Computed values

At the r²SCAN level, tetragonal Bi2CaF8 (I4/mmm) shows an energy above the hull (EAH) of 72 meV/atom, a cohesive energy (E_coh) of 4.23 eV atom⁻¹, a mass per unit volume of 5.85 g/cm3 and a formation energy E_f calculated with spin–orbit coupling (SOC) of -2.873 eV atom⁻¹.
At the r²SCAN level, triclinic AgOZr6 (P-1) shows an average Bader volume of Zr of 20.5 Å3, an average Bader volume of Ag of 26.3 Å3 and an average Bader volume of O of 10.5 Å3.
At the r2SCAN+rVV10 level, P3N3Br3F3 (Cmc21) shows a G-modulus of 6.3 GPa, an elastic modulus of 16.0 GPa, a Poisson's ratio (μ) of 0.26, a mass per unit volume of 3.03 g/cm3, a bulk modulus of elasticity of 10.9 GPa and a universal anisotropy of 1.4.
At the r²SCAN level, tetragonal CaCu2P2 (I4/mmm) shows a color coordinate L* of 73, a CIE a* of -2, a yellowness (b*) of 3 and a CIELAB chroma C* of 4.
According to r²SCAN, K2MgGeS4 (I-42m) has a mass per unit volume of 2.629 g/cm3, an average nearest-neighbor distance ⟨dNN⟩ of 2.509 Å, a cell length a of 7.740 Å, a c-axis length of 6.397 Å and an average bond length from S to its 2 closest atoms of 2.361 Å.
At the r²SCAN level, hexagonal Ge3La (P63/mmc) shows a mean ε2 over 800–2500 nm (interband only, no Drude term) of 27.
According to HSE, zincblende boron antimonide has a net magnetization of 0.00 μ_B/atom.
According to r2SCAN+U, monoclinic BaO9V4 (P2/c) (at a temperature of 300 K) has a κ-weighted median phonon group velocity for transport along the most conductive direction of 2.2 km s⁻¹ and a median lifetime of the phonons responsible for heat conduction along the easiest heat-flow direction of 5.1 ps.
According to r²SCAN, Ag3HfBr7 (Cm) (remark: doubtful) has a conduction-band effective mass of 1.43 m_0.
According to r²SCAN, TlZrS2F (P21/m) has a splitting of the top two valence bands of 0.46 eV.
According to r2SCAN+rVV10 with HSE06 band edges, an InGaSb2(100) [zincblende (110)]/NiF2(100) stack has a valence-band edge of InGaSb2 above that of NiF2 of 3.88 eV and a conduction-band edge of InGaSb2 above that of NiF2 of -2.00 eV.
According to LDA, monoclinic H6HgMn (C2/m) (remark: doubtful: it includes the strain energy of another functional's geometry) has a heat of formation of 0.26 eV atom⁻¹.
At the r2SCAN+rVV10 level, a-B46H38N16 (density 1.966 g/cm³) (remark: a learned potential made the glass) shows a glass-limit thermal conductivity at 300 K from Cahill's formula of 2.0 W/(m K), a high-temperature minimum thermal conductivity (Cahill model) of 3.5 W/(m K), a P-wave velocity VP of 10.2 km s⁻¹ and a transverse sound velocity vt of 5.79 km s⁻¹.
At the r²SCAN level, orthorhombic GeRu5V2 (Pbam) shows an ε2 at 3 eV excluding the intraband (Drude) term of 32 and an ε2 at 5 eV excluding the intraband (Drude) term of 10.
At the PET-OMAD-S (machine-learned potential) level, the orthorhombic I5InTl4(0 1 0) surface (Immm) (t_film = 3.4 Å) shows a surface energy of 0.13 J m-2.
At the r2SCAN + spin-orbit coupling level, Mn2PdO6 (P-31m) shows an orbital moment per Mn atom (M ∥ c) of -0.017 μB and a Mn orbital magnetic moment (spin quantization axis along [1 −1 0]) of -0.012 μB.
Measurements on CaTe (Fm-3m) find a density of 4.33 g/cm³ (B1) and a cohesive energy of 662 kJ/mol (heats of formation). At the r2SCAN+rVV10 level, rocksalt calcium telluride shows a mass per unit volume of 4.34 g/cm3 and a cohesive energy (E_coh) of 4.28 eV atom⁻¹.
At the r2SCAN+U+rVV10 shifted to the HSE06 gap level, trigonal Cl6CsNiY (P312) shows a no(589 nm) of 1.69 and a refractive index n in the crystallographic c direction at λ = 589 nm of 1.68.
According to r2SCAN+rVV10, monoclinic BiFeSb14Te24 (Cm) has a maximum magnetic moment on an individual atom of 3.61 μB, a saturation magnetisation μ_0M_s of 0.00 T and an energy advantage of parallel spin alignment over the best alternative arrangement of -14 meV per magnetic atom.
At the LDA level, rhombohedral AsSc2Te (R-3m) shows a heat of formation of -1.40 eV atom⁻¹.
At the r²SCAN level, monoclinic C2HfZr2 (C2/c) shows a net magnetization of 0.00 μ_B/atom.
According to r2SCAN+rVV10, Cs3HBr2 (P-3m1) has a heat of formation of -1.43 eV atom⁻¹.
According to r²SCAN, orthorhombic AlZn3 (Pmmm) has a spectral position of the reflectivity minimum of 520 nm and a reflectance at the dip of 75 %.
According to r²SCAN, Zr6C2NSe3 (C2/m) has a ρλ product along the least favorable axis of 95.9 ×10⁻¹⁶ Ω m².
According to r²SCAN, Sr2PbTiO6 (P21/c) has a volume per atom of 13.3 Å³/atom.
At the r2SCAN+rVV10 level, a-Ge31Si26Se22Te21 (remark: a learned potential made the glass) shows a mass density ρm of 4.425 g/cm3, a Young's modulus E of 36.444 GPa, a mean coordination number ⟨r⟩ of 3.147, a mean bond distance of 2.478 Å and a formation energy E_f of -0.024 eV atom⁻¹.
According to r²SCAN, orthorhombic La2PtRh2Si3 (Amm2) has a single-crystal elastic constant C44 of 64.2 GPa, a single-crystal elastic constant C55 of 67.9 GPa and a single-crystal elastic constant C66 of 87.6 GPa.
According to r2SCAN+rVV10, C10H11N3O3 (P-1) has a mean net atomic charge of C from Bader analysis of 0.36 e, a mean net atomic charge of H from Bader analysis of 0.07 e, a mean net atomic charge of O from Bader analysis of -0.72 e and a mean net atomic charge of N from Bader analysis of -0.75 e.
At the GGA-PBEsol level, B4NAs2Sb (I-42m) (at 0.5 GPa) shows a lowest zone-centre optic mode frequency (negative when imaginary) of 184.9 cm^-1, an average ε∞ of 11.35 and a zero-frequency electronic refractive index (directional average) of 3.369.
At the r²SCAN level, the rhombohedral Al3GeNi4(01-12) surface (R3) (top layer Ge, then NiAl) shows an E_vac − EF of 4.93 eV.
According to GGA-PBEsol, Hg substituting for Al in double perovskite Sr2AlTaO6 (Fm-3m) (1 in 4) has a computed occupied-unoccupied gap of 0.000 eV.
According to r2SCAN+rVV10, the 121Sb Mössbauer spectrum of rhombohedral Ga2Sb2Sr (R-3m) has a Sb isomer shift relative to InSb of 0.97 mm/s, a Sb Mössbauer quadrupole coupling constant e²qQ of 5.99 mm/s, a Vzz at the Sb nucleus of -13.7 ×10²¹ V/m² and an EFG asymmetry (Sb) of 0.00.